Computed values

Compound & Symmetry & Functional & Result \\
\hline
Sr$_2$AgB$_2$O$_6$ & No. 12 & r2SCAN & elastic constant C$_{46}$ -3.2 GPa \\
Pb2InNpBr8 & P2/m, monoclinic & r2SCAN+U & 6d-projected electron count per Np site in the occupied bands 1.7; 5f-projected electron count per Np site in the occupied bands 4.2; occupied Np 5f band center relative to the valence band maximum -0.63 eV; 4p-projected electron count per Br site in the occupied bands 5.4; occupied Br 4p band center relative to the valence band maximum -2.57 eV \\